First-principles data

* hollandite titanium(IV) oxide (space group I4/m): r2SCAN energy above the ground-state hull 65 meV/atom, cohesive energy (E$_{coh}$) 6.72 eV/atom, density ρ 3.45 g cm⁻³; vs observed: density 3.46 g/cm³ (hollandite TiO2(H)); TiO2 (rutile, P42/mnm): cohesive energy 6.6 eV per atom
* ZnPtF$_6$ (space group P$\bar{3}$1c): r2SCAN energy above the ground-state hull 5 meV/atom, cohesive energy (E$_{coh}$) 3.50 eV/atom, density ρ 6.41 g cm⁻³, DFT+SOC formation energy -1.971 eV/atom; vs observed: ZnPtF6 (LiSbF6 type, R-3): density 6.31 g/cm³ (powder)
* Rb2Li2PuO6 (space group R-3m): r2SCAN energy above the ground-state hull 110 meV/atom, cohesive energy (E$_{coh}$) 4.32 eV/atom, density ρ 5.03 g cm⁻³, DFT+SOC formation energy -2.130 eV/atom
* Li2AgCuBr4 (space group Pmn21): r²SCAN+rVV10 energy above the ground-state hull 43 meV/atom, cohesive energy (E$_{coh}$) 3.08 eV/atom, density ρ 4.20 g cm⁻³
* Li$_2$Ga$_3$VO$_8$ (space group P1): r2SCAN energy above the ground-state hull 110 meV/atom, cohesive energy (E$_{coh}$) 4.99 eV/atom, density ρ 3.69 g cm⁻³
* Eu$_2$SiO$_4$(CO$_3$) (space group P$\bar{1}$): r2SCAN energy above the ground-state hull 0.0 meV/atom, cohesive energy (E$_{coh}$) 6.10 eV/atom, density ρ 5.76 g cm⁻³
* KLi3GeO4 (space group P-1): r2SCAN energy above the ground-state hull 0.0 meV/atom, cohesive energy (E$_{coh}$) 4.41 eV/atom, density ρ 3.19 g cm⁻³
* SrGd$_2$Co$_2$O$_7$ (space group P2$_1$): r²SCAN+U energy above the ground-state hull 38 meV/atom, density ρ 7.21 g cm⁻³